Computed values

Mg4SrK (space group F-43m) was studied in LDA, where its unit-cell volume equals 719.3 Å³ and its number of atoms in the cell equals 24. Li4GaSbO6 (space group C2) was studied in r2SCAN, where its cell volume equals 219.6 Å³, its number of atoms in the cell equals 24 and its volume per atom equals 9.150 Å³. Within r2SCAN+rVV10, Ti5Bi2O13 (space group P-1) is found to have a unit cell volume (40 atoms) of 480.8 Å³. OsBi2O6 (space group P-1) was studied in r2SCAN, where its cell volume (18 atoms) equals 234.7 Å³. Within HSE06, Mn3Se4 (space group Fd-3m) is found to have a unit cell volume of 1282 Å³ and a number of formula units Z of 8. Within PET-MAD-S 1.6 (machine-learned potential), InPd2Zr (space group P4/mmm) is found to have a unit cell volume (4 atoms) of 73.85 Å³. Within PBEsol, Ga2AlSbAs2 (space group P3m1) is found to have a unit cell volume of 148.0 Å³, a number of formula units Z of 1 and a volume per atom of 24.67 Å³. Within PBEsol, PtCoFe6 (space group P4/mmm) is found to have a cell volume (Z = 1) of 94.27 Å³.